Simulation summary

crystal  space group  functional  vibrational Helmholtz energy A$_{vib}$ at 50 K [meV per atom]  vibrational Helmholtz energy A$_{vib}$ at 100 K [meV per atom]  vibrational Helmholtz energy A$_{vib}$ at 200 K [meV per atom]  vibrational Helmholtz energy A$_{vib}$ at 298 K [meV per atom]  vibrational Helmholtz energy A$_{vib}$ at 600 K [meV per atom]  vibrational Helmholtz energy A$_{vib}$ at 1000 K [meV per atom]
YAgP$_2$S$_6$  No. 163  r²SCAN+rVV10  45  40  23  -5  -128  -348
mullite-type Bi$_2$Ga$_2$Al$_2$O$_9$  -  r²SCAN  71  70  61  45  -39  -205
orthorhombic tin selenide  No. 62  r²SCAN+rVV10  18  11  -19  -60  -231  -517
LiMnVF$_6$  No. 150  r²SCAN+U  54  52  42  23  -73  -258
YAgTeS  No. 166  r²SCAN+rVV10  24  18  -8  -45  -202  -470
alpha-cobalt orthosilicate  -  r²SCAN+U  78  77  69  55  -22  -178
BaHf(BO3)2  R-3c  r²SCAN  92  90  80  63  -20  -180
HoTiSi  No. 129  r²SCAN  36  33  16  -11  -135  -359
Sr$_3$BiAs  No. 59  r²SCAN+rVV10  17  9  -22  -64  -239  -531
MnGeSe$_3$  No. 148  r²SCAN+rVV10  27  22  0.0  -34  -180  -433
CaMn$_2$PN  No. 63  r²SCAN  50  49  38  19  -81  -271
Tl$_2$MnHf$_2$Se$_6$  No. 12  r²SCAN+rVV10  20  12  -17  -57  -226  -509
HfZrGa  No. 69  r²SCAN  26  21  0.0  -33  -177  -428
lithium peroxide (Li$_2$O$_2$)  No. 189  r²SCAN  74  74  68  56  -15  -165
Cu3Cr8SnS16  R3m  r²SCAN  45  43  30  9  -98  -298
Lu$_3$(SeO$_3$)$_4$F  No. 173  r²SCAN  64  62  50  31  -65  -248